Calculated properties

formula  space group  method  effective density of valence states at 300 K [per cm³]  distance to the next valence band of its spin [eV]  distance to the valence top of the other spin [eV]
C2H4CuN8O2  P-1  r2SCAN+rVV10  5.2e+20  0.06  0.40